DFT results

Within r2SCAN+U ΔSCF, scaled to measurement, SrGe4O9 (space group P321, No. 150) is found to have an est. first 4f-to-5d transition energy of Ce(III) in absorption of 4.03 eV. Within r2SCAN+U ΔSCF, scaled to measurement, SrLa2Sc2O7 (space group I4/mmm) is found to have an est. first 4f-to-5d transition energy of Ce(III) in absorption of 3.57 eV.